When Sr10(PO4)6S in P-3 is calculated with r²SCAN, the formation energy is -3.13 eV per atom.